Q: What does HSE06 give for AgMnCr4Se8 (space group #216)?
A: The calculated bandgap energy is 0.00 eV.

Q: What does r2SCAN give for Ni7AlP2 (space group #139)?
A: The C11 is 307 GPa, the C12 is 148 GPa, the C13 is 155 GPa, the C33 is 301 GPa, the C44 is 108 GPa and the C66 is 83.2 GPa.

Task: estimate the r2SCAN result for LiH3As2O7 (space group C2/m).
Answer: frequency of the most intense IR-active phonon 2722 cm^-1, band strength A of the most intense IR absorption 4448 km/mol, total infrared intensity 12839 km/mol and maximum polar-mode LO frequency ωLO 3580 cm^-1

Q: What does r2SCAN+rVV10 give for a-Sb0.53Te0.22Se0.07S0.18 (remark: a learned potential made the glass)?
A: The harmonic phonon specific heat at 100 K is 0.185 J g⁻¹ K⁻¹, the harmonic phonon specific heat at 150 K is 0.210 J g⁻¹ K⁻¹, the harmonic phonon specific heat at 200 K is 0.222 J g⁻¹ K⁻¹, the harmonic phonon specific heat at 250 K is 0.228 J g⁻¹ K⁻¹, the harmonic phonon specific heat at 300 K is 0.231 J g⁻¹ K⁻¹ and the harmonic phonon specific heat at 400 K is 0.235 J g⁻¹ K⁻¹.

Q: What does r2SCAN give for the (101) face of Ti2VGe2 (space group #127) (7.7 Å thick film)?
A: The calculated bandgap energy is 0.00 eV.

Q: What does r2SCAN+U give for MnSO4 (space group #63) (600 K)?
A: The frequency below which phonons contribute 50% of κL in 100 nm grains is 83 cm^-1 and the frequency below which phonons contribute 90% of κL in 100 nm grains is 242 cm^-1.

Q: What does r2SCAN+rVV10 give for rhombohedral Sb (0001) deposited on trigonal MgBr2 (0001), fit 2?
A: The shortest nearest-neighbor distance across the interface is 3.80 Å and the interface dipole is 0.204 eV.

Q: What does r2SCAN give for a film of largely disordered Sr3Mo on amorphous HfSiO4, with 7 O/nm² at the interface (remark: a learned potential made the glass)?
A: The vacuum work function of the separated metal slab is 2.635 eV.

Task: estimate the r2SCAN+rVV10 with HSE06 band edges result for CaFI on GaSe.
Answer: ΔEc (CaFI relative to GaSe) 1.55 eV

Q: What does r2SCAN give for ScMg2Pt (space group #63)?
A: The minimum Mg–Pt interatomic distance is 2.73 Å and the minimum Sc–Pt interatomic distance is 2.75 Å.

Task: estimate the r2SCAN with HSE06 band edges result for a gallium antisite on the cadmium site (Ga_Cd) in CdGa4P4S (space group #160) (remark: further charges may be stable).
Answer: (+1/−1) level relative to the valence band maximum 1.96 eV and (+1/−1) level's depth below the conduction band minimum 0.40 eV

Q: What does r2SCAN give for HfTiFe2 (space group #225)?
A: The Hf 5d PDOS per atom integrated over occupied states is 3.2, the centre of gravity of the occupied Hf 5d states with respect to the Fermi energy is -2.84 eV, the Ti 3d PDOS per atom integrated over occupied states is 2.8, the centre of gravity of the occupied Ti 3d states with respect to the Fermi energy is -2.43 eV, the Fe 3d PDOS per atom integrated over occupied states is 7.0 and the centre of gravity of the occupied Fe 3d states with respect to the Fermi energy is -2.05 eV.

Q: What does r2SCAN give for GeSi7 (space group R3m)?
A: The formation energy per atom is 0.01 eV/atom.

Q: What does r2SCAN give for YIrSn (space group #62)?
A: The bulk modulus K is 129 GPa.

Q: What does r2SCAN+D3(BJ) give for PuOI (space group P4/nmm)?
A: The largest atomic spin magnetic moment is 4.365 μ_B.

Task: estimate the r2SCAN+rVV10 result for R-3c AlF3(0001) on R3m MoS2(0001).
Answer: work of separation 0.18 J m-2, shortest nearest-neighbor distance across the interface 2.94 Å and interface dipole 0.00 eV

Q: What does r2SCAN give for SrMnIrAs2 (space group #22)?
A: The longitudinal wave velocity of the polycrystalline aggregate is 3.657 km s⁻¹, the shear sound speed (polycrystalline) is 1.792 km s⁻¹ and the Debye temperature derived from elastic moduli is 219.8 K.

Task: estimate the r2SCAN+rVV10 result for BiSb3 (space group #25).
Answer: EFG tensor eigenvalue Vzz for Bi 5.21 ×10²¹ V/m², asymmetry parameter of the electric field gradient at Bi 0.72, magnitude of CQ(Bi) 53.1 MHz and Bi NQR frequency ν_NQR (highest line) 8.47 MHz

Task: estimate the r2SCAN result for Ag7Ga3 (space group #12).
Answer: Ag 4d partial density of states at the Fermi level per eV per Ag atom 0.060, Ga 4s partial density of states at the Fermi level per eV per Ga atom 0.14 and Ga 4p partial density of states at the Fermi level per eV per Ga atom 0.51

Q: What does MS-B86bl give for RhCuTe4 (space group #10) (+1.6% [100] uniaxial strain)?
A: The density of states within about 0.2 eV of the Fermi energy is 0.319 states/eV per atom.

Q: What does r2SCAN+rVV10 give for SnCl4·8H2O (space group C2/c)?
A: The EFG tensor eigenvalue Vzz for Sn is -2.79 ×10²¹ V/m² and the asymmetry parameter of the electric field gradient at Sn is 0.57.

Task: estimate the LDA result for Ga2Al4P5As (space group Cm) (+2% biaxial strain in the (001) plane).
Answer: reciprocal of the direction-averaged inverse hole effective mass 0.278 m_e

Q: What does r2SCAN give for CrMnFe2 (space group Immm)?
A: The λ_dip (reflectance) is 430 nm and the reflectance at the local minimum of the reflection spectrum is 51 %.

Task: estimate the BEEF-vdW result for Au4TeSe5 (space group #87) (with the lattice vectors of Ag4TeSe5).
Answer: R(589 nm) 67.81 %, index of refraction at 589 nm 2.561, k at 589 nm 4.375, index of refraction at 193 nm 0.905 and k at 193 nm 1.136